Within HSE, orthorhombic BeHgTe2 (space group Pna2_1, #33) (carriers: both) is found to have a least vertical distance from the electrons' band to the next, near its edge, in HSE06 of 0.08 eV, a least vertical distance from the electrons' band to the next, near its edge, in HSE06, up to 5 eV of 0.08 eV, a hole mass in HSE06, in the lightest direction of 0.33 mₑ, a hole mass in HSE06, in the heaviest direction of 0.94 mₑ, a density-of-states mass of the holes in HSE06 of 0.41 mₑ and an assured density-of-states mass of the holes in HSE06 of 0.41 mₑ.